Q: What does MS-B86bl give for InPtTi (space group P6_3/mmc, No. 194)?
A: The volume of the unit cell is 103.8 Å³, the number of formula units Z is 2 and the volume per atom is 17.30 Å³.

Q: What does PBE+D3 give for H2K5P (space group P4/mmm, No. 123)?
A: The unit-cell volume (Z = 1) is 261.6 Å³ and the volume per atom is 32.70 Å³.

Q: What does PBEsol give for FeMn3Zn4 (space group P4/mmm, No. 123)?
A: The unit cell volume (8 atoms) is 99.94 Å³ and the volume per atom is 12.49 Å³.

Q: What does r2SCAN give for InN2Y (space group R3m, No. 160)?
A: The cell volume (hexagonal axes) is 1099 Å³ and the number of atoms in the cell is 72.

Task: estimate the PBEsol result for EuScZn4 (space group Pmmm, No. 47).
Answer: cell volume (Z = 1) 110.1 Å³

Task: estimate the r²SCAN+rVV10+SOC result for Cl6In2LaRb (space group R3, No. 146) (remark: doubtful: it relaxed to a cell whose proportions differ from the given one's by over 8%).
Answer: conventional cell volume (hexagonal axes, Z = 3) 981.6 Å³

Q: What does r2SCAN give for CoGa2HfIr2Ti2 (space group P-4m2, No. 115)?
A: The unit cell volume (8 atoms) is 118.9 Å³.

Q: What does HISS give for Mg2Cu3Sb (space group R-3m)?
A: The volume of the conventional unit cell (hexagonal axes, 18 atoms) is 300.6 Å³.

Q: What does PBE give for lanthanum disilicide (space group P6/mmm, No. 191)?
A: The cell volume (Z = 1) is 65.01 Å³.

Q: What does HSE06 give for La2Zr2O7 (space group Fd-3m)?
A: The volume of the unit cell is 1254 Å³ and the number of formula units Z is 8.

Q: What does r2SCAN give for VReO4 (space group C2/m)?
A: The unit cell volume (Z = 4) is 247.4 Å³.

Q: What does r2SCAN give for CoTe7Se8O32 (space group P1)?
A: The cell volume V (48 atoms) is 746.4 Å³.

Q: What does B3LYP give for Ga8N7O16PZn16 (space group Pm, No. 6)?
A: The volume of the unit cell is 597.1 Å³, the number of atoms in the cell is 48 and the volume per atom is 12.44 Å³.

Task: estimate the r2SCAN result for KBa2Nb3O10 (space group P4/mmm).
Answer: unit-cell volume 244.3 Å³ and number of formula units Z 1

Q: What does r²SCAN+SOC give for Ga2IrTi5 (space group I4/mmm, No. 139)?
A: The volume of the conventional unit cell is 247.5 Å³ and the number of formula units Z is 2.

Q: What does r2SCAN give for CaCO3 (space group Cc)?
A: The volume of the conventional unit cell is 748.8 Å³, the number of formula units Z is 12 and the volume per atom is 12.48 Å³.

Q: What does r2SCAN give for CrLa3N5 (space group I4/mcm, No. 140)?
A: The unit cell volume is 531.4 Å³ and the number of atoms in the cell is 36.

Q: What does LDA give for CdMgS4Zn2 (space group P-42m, No. 111)?
A: The cell volume V is 165.4 Å³ and the number of formula units Z is 1.

Task: estimate the PBEsol result for Al4NiPt7 (space group Pm, No. 6).
Answer: volume of the unit cell 168.9 Å³, number of formula units Z 1 and volume per atom 14.07 Å³

Task: estimate the vdW-DF-cx result for Al3As2BN2 (space group Cmm2, No. 35).
Answer: cell volume 225.4 Å³, number of formula units Z 2 and volume per atom 14.09 Å³

Task: estimate the r²SCAN-L result for AgCaSb (space group F-43m, No. 216).
Answer: volume of the conventional unit cell 314.8 Å³ and number of formula units Z 4

Q: What does PBEsol give for Pb2SeSnTe3Zn (space group Pm, No. 6)?
A: The unit-cell volume is 243.7 Å³ and the number of atoms in the cell is 8.

Task: estimate the r²SCAN+rVV10 result for Fr2Sn3Te5 (space group C2/m, No. 12).
Answer: unit cell volume 840.6 Å³ and number of atoms in the cell 20

Q: What does PBE give for GeSb2Se2Te2 (space group Pmm2)?
A: The conventional cell volume is 429.3 Å³ and the number of atoms in the cell is 14.

Q: What does PBE give for As4KSr3V (space group R3m, No. 160)?
A: The cell volume V (hexagonal axes, 27 atoms) is 811.6 Å³.

Task: estimate the r2SCAN result for N7NbTi6 (space group R-3, No. 148).
Answer: volume of the unit cell (hexagonal axes, 42 atoms) 405.7 Å³

Q: What does r2SCAN give for cadmium thiogallate (CdGa2S4)?
A: The cell volume is 319.8 Å³ and the number of atoms in the cell is 14.

Q: What does PBEsol give for InGa2Y3N6 (space group Amm2)?
A: The cell volume V is 353.3 Å³ and the number of atoms in the cell is 24.

Task: estimate the GFN1-xTB (tight binding) result for Mo2Se6Ti (space group P3m1, No. 156) (remark: doubtful: it relaxed to a cell whose proportions differ from the given one's by over 8%).
Answer: cell volume V (Z = 1) 178.6 Å³ and volume per atom 19.85 Å³

Task: estimate the PBEsol result for Co3Fe (space group R-3m, No. 166).
Answer: unit-cell volume (hexagonal axes, 12 atoms) 127.0 Å³

Task: estimate the PBEsol result for AlCaPd2 (space group Pmmn, No. 59).
Answer: unit-cell volume (Z = 2) 156.1 Å³

Q: What does PBEsol give for YScSi2 (space group Amm2)?
A: The cell volume (Z = 2) is 155.4 Å³ and the volume per atom is 19.43 Å³.